Computed values

Sr3Sn2VO9 (C2/m) by r²SCAN+U → mean net atomic charge of Sr from Bader analysis 1.64 e, mean net atomic charge of Sn from Bader analysis 2.61 e, mean net atomic charge of V from Bader analysis 2.25 e, mean net atomic charge of O from Bader analysis -1.37 e
Ni5Si3 (P63/mcm, No. 193) by DFT-r2SCAN → mean net atomic charge of Ni from Bader analysis -0.24 e, mean net atomic charge of Si from Bader analysis 0.39 e
HfVB3 (Cmcm) by DFT-r2SCAN → mean net atomic charge of Hf from Bader analysis 1.71 e, mean net atomic charge of V from Bader analysis 1.10 e, mean net atomic charge of B from Bader analysis -0.94 e
ZrTi3N4 (Pm-3m) by DFT-r2SCAN → mean net atomic charge of Zr from Bader analysis 2.13 e, mean net atomic charge of Ti from Bader analysis 1.80 e, mean net atomic charge of N from Bader analysis -1.88 e
cubic Y2O3 (Ia-3, No. 206) by DFT-r2SCAN → mean net atomic charge of Y from Bader analysis 2.21 e, mean net atomic charge of O from Bader analysis -1.47 e
La4Ge3S12 (R3c, No. 161) by DFT-r2SCAN → mean net atomic charge of La from Bader analysis 1.98 e, mean net atomic charge of Ge from Bader analysis 1.44 e, mean net atomic charge of S from Bader analysis -1.02 e
MgNi3 (R-3m, No. 166) by DFT-r2SCAN → mean net atomic charge of Mg from Bader analysis 1.61 e, mean net atomic charge of Ni from Bader analysis -0.54 e
LiTlCdBr4 (P21/m, No. 11) by r²SCAN+rVV10 → mean net atomic charge of Li from Bader analysis 0.89 e, mean net atomic charge of Tl from Bader analysis 0.73 e, mean net atomic charge of Cd from Bader analysis 1.04 e, mean net atomic charge of Br from Bader analysis -0.67 e
SrSnO3 (R-3c) by DFT-r2SCAN → mean net atomic charge of Sr from Bader analysis 1.63 e, mean net atomic charge of Sn from Bader analysis 2.59 e, mean net atomic charge of O from Bader analysis -1.41 e
C15H12O7 (P-1) by r²SCAN+rVV10 → mean net atomic charge of C from Bader analysis 0.44 e, mean net atomic charge of H from Bader analysis 0.14 e, mean net atomic charge of O from Bader analysis -1.18 e
SnV2(P2O7)2 (P1, No. 1) by r²SCAN+U → mean net atomic charge of Sn from Bader analysis 1.59 e, mean net atomic charge of V from Bader analysis 2.08 e, mean net atomic charge of P from Bader analysis 3.89 e, mean net atomic charge of O from Bader analysis -1.52 e
C12H16Cl4N2O6Pd (P-1) by r²SCAN+rVV10 → mean net atomic charge of N from Bader analysis -1.35 e, mean net atomic charge of H from Bader analysis 0.38 e, mean net atomic charge of Pd from Bader analysis 0.67 e, mean net atomic charge of C from Bader analysis 0.47 e, mean net atomic charge of O from Bader analysis -1.25 e, mean net atomic charge of Cl from Bader analysis -0.56 e
Mg4Se3S (Pmn21) by r²SCAN+rVV10 → mean net atomic charge of Mg from Bader analysis 1.66 e, mean net atomic charge of Se from Bader analysis -1.65 e, mean net atomic charge of S from Bader analysis -1.69 e
CsThSe2Cl (P21/m, No. 11) by r²SCAN+rVV10 → mean net atomic charge of Cs from Bader analysis 0.83 e, mean net atomic charge of Th from Bader analysis 2.31 e, mean net atomic charge of Se from Bader analysis -1.20 e, mean net atomic charge of Cl from Bader analysis -0.75 e
Ba8Si6Bi (Pbcn) by DFT-r2SCAN → mean net atomic charge of Ba from Bader analysis 1.13 e, mean net atomic charge of Si from Bader analysis -1.16 e, mean net atomic charge of Bi from Bader analysis -1.93 e
Tl2U3TaO12 (P-1, No. 2) by r²SCAN+U → mean net atomic charge of Tl from Bader analysis 0.84 e, mean net atomic charge of U from Bader analysis 3.02 e, mean net atomic charge of Ta from Bader analysis 3.06 e, mean net atomic charge of O from Bader analysis -1.15 e
Cs2RbSnF6 (R-3m, No. 166) by DFT-r2SCAN → mean net atomic charge of Cs from Bader analysis 0.92 e, mean net atomic charge of Rb from Bader analysis 0.90 e, mean net atomic charge of Sn from Bader analysis 2.22 e, mean net atomic charge of F from Bader analysis -0.82 e
Sc4SeS2 (R-3m) by DFT-r2SCAN → mean net atomic charge of Sc from Bader analysis 1.23 e, mean net atomic charge of Se from Bader analysis -1.44 e, mean net atomic charge of S from Bader analysis -1.74 e
BaSn2F10 (C2/c, No. 15) by DFT-r2SCAN → mean net atomic charge of Ba from Bader analysis 1.80 e, mean net atomic charge of Sn from Bader analysis 2.84 e, mean net atomic charge of F from Bader analysis -0.75 e
NbS2 (P1, No. 1) by r²SCAN+rVV10 → mean net atomic charge of Nb from Bader analysis 1.80 e, mean net atomic charge of S from Bader analysis -0.90 e
Ta3B2 (P4/mbm) by DFT-r2SCAN → mean net atomic charge of Ta from Bader analysis 0.91 e, mean net atomic charge of B from Bader analysis -1.37 e
Sr4Zn2GaSi5 (P-6m2, No. 187) by DFT-r2SCAN → mean net atomic charge of Sr from Bader analysis 1.37 e, mean net atomic charge of Zn from Bader analysis -0.32 e, mean net atomic charge of Ga from Bader analysis -0.43 e, mean net atomic charge of Si from Bader analysis -0.88 e
V4C2P (Cmcm, No. 63) by DFT-r2SCAN → mean net atomic charge of V from Bader analysis 1.26 e, mean net atomic charge of C from Bader analysis -1.77 e, mean net atomic charge of P from Bader analysis -1.51 e
RbNa2SbS4 (I-42m, No. 121) by r²SCAN+rVV10 → mean net atomic charge of Rb from Bader analysis 0.82 e, mean net atomic charge of Na from Bader analysis 0.86 e, mean net atomic charge of Sb from Bader analysis 1.69 e, mean net atomic charge of S from Bader analysis -1.06 e
MnRh4In3 (P4/mmm, No. 123) by DFT-r2SCAN → mean net atomic charge of Mn from Bader analysis 0.86 e, mean net atomic charge of Rh from Bader analysis -0.72 e, mean net atomic charge of In from Bader analysis 0.67 e
LaPdPt2Si2 (P-3m1, No. 164) by DFT-r2SCAN → mean net atomic charge of La from Bader analysis 1.71 e, mean net atomic charge of Pd from Bader analysis -0.19 e, mean net atomic charge of Pt from Bader analysis -1.59 e, mean net atomic charge of Si from Bader analysis 0.83 e
CoPtZn2 (P4/mmm, No. 123) by DFT-r2SCAN → mean net atomic charge of Co from Bader analysis 0.22 e, mean net atomic charge of Pt from Bader analysis -1.02 e, mean net atomic charge of Zn from Bader analysis 0.40 e
CsAcPo2 (R-3m, No. 166) by r²SCAN+rVV10 → mean net atomic charge of Cs from Bader analysis 0.75 e, mean net atomic charge of Ac from Bader analysis 1.86 e, mean net atomic charge of Po from Bader analysis -1.30 e
HfPd6Au5 (Cmmm, No. 65) by DFT-r2SCAN → mean net atomic charge of Hf from Bader analysis 1.93 e, mean net atomic charge of Pd from Bader analysis -0.13 e, mean net atomic charge of Au from Bader analysis -0.23 e
Na4NpO2(CO3)3 (Cc, No. 9) by r²SCAN+U → mean net atomic charge of Na from Bader analysis 0.90 e, mean net atomic charge of Np from Bader analysis 2.87 e, mean net atomic charge of C from Bader analysis 2.37 e, mean net atomic charge of O from Bader analysis -1.23 e
Pt2Ga2Bi (I4/mmm, No. 139) by DFT-r2SCAN → mean net atomic charge of Pt from Bader analysis -1.05 e, mean net atomic charge of Ga from Bader analysis 0.75 e, mean net atomic charge of Bi from Bader analysis 0.60 e
Fe3CoPt12 (P4/mmm, No. 123) by DFT-r2SCAN → mean net atomic charge of Fe from Bader analysis 1.05 e, mean net atomic charge of Co from Bader analysis 0.78 e, mean net atomic charge of Pt from Bader analysis -0.33 e